Simulation summary

compound  symmetry  case  theory  remark  result
tetragonal NaZn2GaTe4  I-42m  temperature: 300  Boltzmann equation in PBEsol  -  directionally averaged lattice thermal conductivity κl at 300 K from the phonon BTE with PBEsol force constants 1.18 W/(m K); phonon thermal conductivity κph in the direction where it is lowest, from the Boltzmann equation with the PBEsol functional at 300 K 0.95 W/(m K); ratio of κph in the most conductive direction to that in the least conductive (300 K, Boltzmann equation, PBEsol) 1.36; mean frequency-normalised phonon broadening at 300 K from Boltzmann transport with the PBEsol functional 2.74 %; relative contribution of phonon coherences to the lattice thermal conductivity at 300 K (BTE, PBEsol) 8.19 %
ScAlO3  C2/m  temperature: 300, grain: 20  Boltzmann equation in PBEsol  -  directionally averaged lattice thermal conductivity κl at 300 K from the phonon BTE with PBEsol force constants 22.04 W/(m K); phonon thermal conductivity κph in the direction where it is lowest, from the Boltzmann equation with the PBEsol functional at 300 K 14.76 W/(m K); ratio of κph in the most conductive direction to that in the least conductive (300 K, Boltzmann equation, PBEsol) 2.13; mean frequency-normalised phonon broadening at 300 K from Boltzmann transport with the PBEsol functional 1.00 %; relative contribution of phonon coherences to the lattice thermal conductivity at 300 K (BTE, PBEsol) 2.00 %; mean phonon thermal conductivity κph at 300 K and 20 nm grain size from the Boltzmann transport equation with PBEsol force constants 7.86 W/(m K)
LaBiSe  P4/nmm  temperature: 300, grain: 20  Boltzmann equation in PBEsol  without scattering by electrons; metallic, and in good metals electrons carry most of the heat; the lattice part leaves out scattering by electrons, so may be too high  directionally averaged lattice thermal conductivity κl at 300 K from the phonon BTE with PBEsol force constants 4.74 W/(m K); phonon thermal conductivity κph in the direction where it is lowest, from the Boltzmann equation with the PBEsol functional at 300 K 1.81 W/(m K); ratio of κph in the most conductive direction to that in the least conductive (300 K, Boltzmann equation, PBEsol) 3.43; mean phonon thermal conductivity κph at 300 K and 20 nm grain size from the Boltzmann transport equation with PBEsol force constants 2.41 W/(m K)